Calculated properties

With r²SCAN, we obtain for a (10-12)-oriented MgCaBaF6 surface (P-31c) (outermost layer F, subsurface 2 F, from the bulk band edges) a surface ionization energy of 8.7 eV.
Calculations on WNiSiO6 (P1) with r2SCAN+U yield a volume of 12 Å³/atom.
With r²SCAN, we obtain for PtRhMg4Ge2 (P-6m2) a states at Fermi level with spin-orbit coupling of 0.16 per eV per atom.
With r²SCAN, we obtain for Au6YCa (C2/m) a plasma frequency of 5.66 eV, a rms Fermi velocity of 8.23 ×10⁵ m/s, a resistivity times mean free path of 13.3 ×10⁻¹⁶ Ω m², a lowest plasma frequency of 5.29 eV, a highest plasma frequency of 5.88 eV and a resistivity times mean free path along best axis of 12.5 ×10⁻¹⁶ Ω m².
Calculations on YNiZn2 (Cmcm) with r²SCAN yield an elastic constant (C11) of 130 GPa, an elastic constant (C12) of 72.1 GPa, an elastic constant (C13) of 105 GPa, an elastic constant (C22) of 121 GPa, an elastic constant (C23) of 56.9 GPa and an elastic constant (C33) of 120 GPa.
Calculations on BBr3 (boron tribromide) (P6_3/m) (external pressure of 3 GPa) with vdW-DF-cx yield a lowest optical phonon at the zone centre (negative if imaginary) of 56.21 cm⁻¹.
Calculations on PbSn3Ru2 (Fmm2) with HSE yield a lowest optical phonon at the zone centre (negative if imaginary) of 77.05 cm⁻¹.
With r2SCAN+rVV10, we obtain for BiNa2CsCl6 (R3) an energy of formation of -1.8 eV/atom.